DFT results

## PbSn4S2Te3 (space group I4/mmm)
PET-MAD-S 1.6 (machine-learned potential) results
unit cell volume: 605.7 Å³
number of formula units Z: 2